We ran DFT (r2SCAN) on Mg2Rh4AlGe (P4/mmm) and found that its resistivity rise at 300 K is 0.38 % per K, its resistivity at 77 K is 0.49 μΩ cm, its resistivity of 8nm wire along best of three axes at 300 K is 27 μΩ cm, its current weighted mean free path at 300 K is 58 nm, its Drude lifetime at 300 K is 60 fs and its electronic thermal conductivity by Wiedemann Franz at 300 K is 190 W/(m K).